Simulation summary

Q: What does HSE06 give for Sc on Hf's site next to Ta on Hf's site in HfO2 (Pca21) (remark: some electrons of Sc_Hf–Ta_Hf(-4) may be the host's own; some electrons of Ta_Hf(-3) may be the host's own)?
A: The E_b (positive if bound) for (Sc_{Hf}-Ta_{Hf})′′′′ from Sc_{Hf}′ + Ta_{Hf}′′′ is -0.32 eV.

Task: estimate the PBE0 result for Al-site Hf paired with the Al vacancy in w-AlN (remark: v_Al can rearrange into a lower defect).
Answer: E_b (positive if bound) for (Hf_{Al}-V_{Al})•• from Hf_{Al}• + V_{Al}• -0.55 eV, E_b (positive if bound) for (Hf_{Al}-V_{Al})• from Hf_{Al}• + V_{Al}× 0.38 eV, E_b (positive if bound) for (Hf_{Al}-V_{Al})× from Hf_{Al}• + V_{Al}′ 1.34 eV, E_b (positive if bound) for (Hf_{Al}-V_{Al})′ from Hf_{Al}• + V_{Al}′′ 1.72 eV and E_b (positive if bound) for (Hf_{Al}-V_{Al})′′ from Hf_{Al}• + V_{Al}′′′ 2.14 eV